First-principles data

We ran vdW-DF2 on TaS2 (space group R-3m, #166) and found that its volume of the unit cell (hexagonal axes, Z = 3) is 198.7 Å³ and its volume per atom is 22.07 Å³.
We ran PBEsol0+SOC on CdCaO2 (space group P3121, #152) and found that its conventional cell volume (12 atoms) is 188.8 Å³ and its volume per atom is 15.73 Å³.
We ran r2SCAN+rVV10 on ThBC8 (space group P-1) and found that its cell volume V (Z = 2) is 210.4 Å³.
We ran SevenNet-l3i5 (machine-learned potential) on L12 Fe3Ge and found that its conventional cell volume is 48.95 Å³ and its number of atoms in the cell is 4.
We ran MACE-MPA-0 (machine-learned potential) on Cd2TeS (space group P4/mmm, #123) and found that its unit-cell volume is 100.3 Å³, its number of formula units Z is 1 and its volume per atom is 25.08 Å³.
When AlPd3 (space group I4/mmm, #139) is calculated with r2SCAN, the unit cell volume is 116.5 Å³ and the number of formula units Z is 2.
When AlCa3N3 (space group P63/m, #176) is calculated with r2SCAN, the volume of the conventional unit cell is 223.9 Å³ and the number of formula units Z is 2.
When CuSc3O6 (space group P-1, #2) is calculated with PBEsol, the conventional cell volume (Z = 1) is 106.7 Å³ and the volume per atom is 10.67 Å³.
We ran r2SCAN on Au2Ba (space group P6/mmm, #191) and found that its unit cell volume is 85.17 Å³, its number of atoms in the cell is 3 and its volume per atom is 28.39 Å³.
We ran rev-vdW-DF2 on Mn2Sb2O5 (space group P-3m1) and found that its unit cell volume (Z = 1) is 122.9 Å³ and its volume per atom is 13.65 Å³.
We ran HSE06 on Ru3W (space group P63/mmc, #194) and found that its volume of the conventional unit cell is 110.5 Å³, its number of formula units Z is 2 and its volume per atom is 13.81 Å³.
When LiF is calculated with PET-OMAD-S (machine-learned potential), the unit cell volume (Z = 4) is 64.11 Å³ and the volume per atom is 8.014 Å³.